Calculated properties

PBEsol predicts that CdIn2GeN4 (space group I-42m) has a cell volume of 228.0 Å³ and a number of atoms in the cell of 16.

r2SCAN gives ScPS (space group #129) a cell volume of 99.90 Å³ and a number of atoms in the cell of 6.

PBE+D3(BJ) gives PSe (space group P-3m1) a cell volume (12 atoms) of 231.4 Å³ and a volume per atom of 19.28 Å³.

r2SCAN predicts that KCuCrS3 (space group #63) has a cell volume (24 atoms) of 478.8 Å³.

r2SCAN predicts that LuPtIn (space group F-43m) has a cell volume of 281.6 Å³, a number of formula units Z of 4 and a volume per atom of 23.47 Å³.

r2SCAN+rVV10 gives Li3Ti8Co3Ni6Sn8 (space group #160) a cell volume (hexagonal axes, 84 atoms) of 1280 Å³.

r2SCAN gives TlCoMn2O6 (space group #162) a cell volume (10 atoms) of 137.5 Å³.

MS2 predicts that Ag3Co4Si4 (space group I-43m) has a cell volume (22 atoms) of 314.4 Å³.

PBE predicts that chalcopyrite TlCuS2 has a cell volume (16 atoms) of 368.8 Å³.

PBEsol predicts that rock-salt TiC (space group Fm-3m) has a cell volume of 79.21 Å³ and a number of formula units Z of 4.

BLYP gives Ba2CdC3N6 (space group #12) a cell volume (Z = 2) of 453.9 Å³.

BEEF-vdW gives Ti2VAu (space group #40) a cell volume of 255.2 Å³ and a number of atoms in the cell of 16.

SevenNet-0 (machine-learned potential) predicts that In3NPAs (space group #44) has a cell volume of 282.5 Å³ and a number of formula units Z of 2.

r2SCAN+D3(BJ) gives GeTi2SiSb2 (space group P-4m2) a cell volume of 107.9 Å³ and a number of atoms in the cell of 6.

r2SCAN+D3(BJ) predicts that C9H11ClN2O (space group #2) has a cell volume of 467.5 Å³ and a number of formula units Z of 2.

r2SCAN predicts that Cs2PBr5 (space group #107) has a cell volume (Z = 2) of 630.6 Å³.

PET-OMAD-S (machine-learned potential) gives Hf2Ta3VC6 (space group #156) a cell volume of 131.4 Å³ and a number of atoms in the cell of 12.

BLYP gives CaZnO2 (space group #156) a cell volume of 61.99 Å³ and a number of atoms in the cell of 4.

revPBE predicts that TlAgTe2 (space group #119) has a cell volume (Z = 2) of 252.0 Å³.

PBEsol predicts that Ba3MoWO9 (space group #161) has a cell volume (hexagonal axes, 84 atoms) of 1218 Å³.

PET-OMat-S (machine-learned potential) predicts that Zr3TaGe2 (space group #164) has a cell volume of 114.0 Å³ and a number of atoms in the cell of 6.

r2SCAN predicts that MgCd2HgTe4 (space group #111) has a cell volume (8 atoms) of 279.5 Å³.

SevenNet-0 (machine-learned potential) gives YLuO3 (space group #156) a cell volume (5 atoms) of 66.59 Å³.

r2SCAN+D4 predicts that Li2SiO3 (space group Cmc21) has a cell volume (24 atoms) of 231.6 Å³.